Within r2SCAN+rVV10, the thallium aluminum fluoride TlAlF<sub>4</sub> (space group P4/mmm, tetragonal) is found to have a volumetric mass density of 6.19 g cm⁻³, an energy above the convex hull of competing phases of 10 meV per atom and a cohesive energy of 4.88 eV atom⁻¹. Experiment gives it a density of 6.09 g/cm³ (tetragonal).

Within r2SCAN+rVV10, amorphous Hf60Ba27Zr7Si6 oxide (remark: a learned potential made the glass) is found to have a gravimetric density of 7.255 g cm⁻³, an elastic modulus (E) of 85.476 GPa, a mean number of nearest neighbours around a cation of 6.267, an average distance between bonded atoms of 2.305 angstrom and a formation energy E<sub>f</sub> of -3.571 eV atom⁻¹.

the yttrium indium oxide YIn<sub>3</sub>O<sub>6</sub> (space group C2, monoclinic) was studied in r2SCAN, where its volumetric mass density equals 6.48 g cm⁻³, its energy above the convex hull of competing phases equals 20 meV per atom and its cohesive energy equals 5.17 eV atom⁻¹.

Within r2SCAN+rVV10, the nickel copper phosphide NiCu<sub>4</sub>P<sub>2</sub> (space group Pbcm, orthorhombic) is found to have a volumetric mass density of 7.51 g cm⁻³, an energy above the convex hull of competing phases of 58 meV per atom, a cohesive energy of 4.21 eV atom⁻¹ and a density of states at the Fermi energy of 0.28 per eV per atom.

Within r2SCAN, the titanium vanadium indium nitride Ti<sub>3</sub>VIn<sub>2</sub>N<sub>2</sub> (space group P3m1, trigonal) is found to have a volumetric mass density of 6.69 g cm⁻³.

Within r2SCAN, B3 AlSb is found to have a volumetric mass density of 4.19 g cm⁻³, an energy above the convex hull of competing phases of -270 meV per atom and a cohesive energy of 3.34 eV atom⁻¹. In the lab, AlSb (F-43m) shows a density of 4.29 g/cm³ (zincblende, 300 K) and a cohesive energy of 694 kJ/mol (zincblende, 298 K, atomization enthalpy from thermochemical data).

Within r2SCAN, La2Pt4Sn3Ge (space group P-4m2) is found to have a volumetric mass density of 11.2 g cm⁻³.

Within r2SCAN, the cobalt nitride CoN (space group F-43m, cubic) is found to have a volumetric mass density of 6.447 g cm⁻³, a mean nearest-neighbour distance of 1.827 angstrom, an a-axis length of 4.220 angstrom and a mean distance d<sub>avg</sub> of the 4 nearest atoms from the Co site of 1.827 angstrom. When CoN (F-43m) is measured, a = 4.28 Å (zinc blende).